Computed values

Crystal & Space group & Method & ΔE_f [eV/atom] \\
\hline
Ge2Si2TaW & P4mm & DFT-PBEsol & -0.3 \\